Simulation summary

Q: What does HSE06+BSE give for Cs2MgCl4 (cesium magnesium chloride) [No. 139]?
A: The binding energy of the lowest Q = 0 exciton is 0.930 eV, the energy of the first bright exciton is 5.410 eV and the n(589 nm) with excitonic effects is 1.793.

Task: estimate the G0W0+BSE result for Cs2SnF6 (cesium tin fluoride) [No. 225].
Answer: binding energy of the lowest Q = 0 exciton 2.928 eV, energy of the first bright exciton 7.920 eV and n(589 nm) with excitonic effects 1.451

Q: What does HSE06+BSE give for KBiTi2O6 (potassium bismuth titanium oxide) [No. 25]?
A: The binding energy of the lowest Q = 0 exciton is 0.895 eV, the energy of the first bright exciton is 4.288 eV and the n(589 nm) with excitonic effects is 2.350.

Task: estimate the HSE06+BSE result for LiLuS2 (lithium lutetium sulfide) [No. 166] (-4.5% biaxial strain in the (0001) plane) (remark: doubtful).
Answer: binding energy of the lowest Q = 0 exciton 0.423 eV, energy of the first bright exciton 3.304 eV and n(589 nm) with excitonic effects 2.741

Task: estimate the HSE06+BSE result for CsKS (cesium potassium sulfide) [No. 216].
Answer: binding energy of the lowest Q = 0 exciton 0.662 eV, energy of the first bright exciton 2.739 eV and n(589 nm) with excitonic effects 2.212

Q: What does HSE06+BSE give for Sr3Al3Ge2NbO14 [No. 150]?
A: The binding energy of the lowest Q = 0 exciton is 1.619 eV, the energy of the first bright exciton is 3.986 eV, the R(589 nm) is 9.789 % and the 589 nm refractive index is 1.911.

Task: estimate the HSE06+BSE result for TiGeO4 [No. 12] (C2/m order with 75% unlike pairs).
Answer: binding energy of the lowest Q = 0 exciton 0.813 eV, energy of the first bright exciton 3.879 eV, onset energy of strong light absorption (abs. coeff. 10/μm) 3.865 eV, R(589 nm) 14.28 % and 589 nm refractive index 2.215

Q: What does HSE06+BSE give for ScHI2 [No. 160] (+3% shear strain between [1-100] and [0001])?
A: The binding energy of the lowest Q = 0 exciton is 0.416 eV, the energy of the first bright exciton is 2.869 eV and the n(589 nm) with excitonic effects is 2.924.

Task: estimate the HSE06+BSE result for C6H4F4Br2As2 [No. 2].
Answer: binding energy of the lowest Q = 0 exciton 1.135 eV

Task: estimate the G0W0+BSE result for LaSeO3F [No. 2] (-1.5% uniaxial strain along [001]) (remark: doubtful).
Answer: binding energy of the lowest Q = 0 exciton 1.647 eV, energy of the first bright exciton 5.363 eV and n(589 nm) with excitonic effects 1.727

Task: estimate the HSE06+BSE result for the (100) facet of Mg3Hf2TiN6 (magnesium hafnium titanium nitride) [No. 12] (6.6 Å film).
Answer: binding energy of the lowest Q = 0 exciton 0.705 eV

Task: estimate the HSE06+BSE result for CH2ClF [No. 4] (at 1 GPa).
Answer: binding energy of the lowest Q = 0 exciton 3.140 eV, energy of the first bright exciton 6.662 eV and n(589 nm) with excitonic effects 1.629

Task: estimate the HSE06+BSE result for Na3CrH6 [C2/m].
Answer: binding energy of the lowest Q = 0 exciton 2.680 eV, energy of the first bright exciton 3.841 eV and onset energy of strong light absorption (abs. coeff. 10/μm) 3.728 eV

Q: What does HSE06+BSE give for PF4 [No. 1] (on the lattice of AsF4)?
A: The binding energy of the lowest Q = 0 exciton is 3.196 eV, the energy of the first bright exciton is 5.003 eV and the n(589 nm) with excitonic effects is 1.500.

Task: estimate the G0W0+BSE result for ZrSnS4 [I-4].
Answer: binding energy of the lowest Q = 0 exciton 0.409 eV, energy of the first bright exciton 2.852 eV and n(589 nm) with excitonic effects 2.452

Task: estimate the HSE06+BSE result for Sr2Zr3O8 (strontium zirconium oxide) [No. 12] (at 12 GPa).
Answer: binding energy of the lowest Q = 0 exciton 0.824 eV, energy of the first bright exciton 5.040 eV and n(589 nm) with excitonic effects 2.056

Task: estimate the HSE06+BSE result for C2BrNO [No. 2] (at 4.5 GPa).
Answer: binding energy of the lowest Q = 0 exciton 2.255 eV and energy of the first bright exciton 2.856 eV